## tetragonal AuCuHgSnS4 (I-4)
DFT (LDA) results
unit cell volume (16 atoms): 346.0 Å³